Computed values

Crystal; Space group; Functional; Heat of formation [eV atom⁻¹]
AgVO3; Pnma; r2SCAN; -1.81
Sn2Ga6Mg; C2/m, no. 12; r2SCAN; 0.09
Ga2Co4FeMn; P4/mmm, no. 123; MACE-MPA-0 (machine-learned potential); -0.24
CdAgZr2; P4/mmm, no. 123; r2SCAN; -0.06
SnBiO2Cl; I4mm; r²SCAN+rVV10; -1.48
LaBi5O9; Cm; r²SCAN+rVV10; -1.70
NbHf5; P-62m, no. 189; r2SCAN; 0.09
FeNbGe2; P4/nmm, no. 129; r2SCAN; -0.28
CuPtTi; Cmcm, no. 63; r2SCAN; -0.61
Ac2TlNaTe4; P2/m, no. 10; r²SCAN+rVV10; -1.48
FeLi3Cs2O4; Ibam, no. 72; r²SCAN+U; -1.83
Li2AgIBr2; Cmc21; r²SCAN+rVV10; -1.19